Simulation summary

Within r²SCAN, LaTcRu (Imma, no. 74) is found to have a total spin moment per formula unit of 0.00 μB.

Within r²SCAN, Pd4Te (P-421c, no. 114) is found to have a total spin moment per formula unit of 0.00 μB.

Within r2SCAN+rVV10, Li4Pd2Sn (R-3m, no. 166) is found to have a total spin moment per formula unit of 0.00 μB.

Within r2SCAN+rVV10, In3TeSe3 (C2/m, no. 12) is found to have a total spin moment per formula unit of 0.00 μB.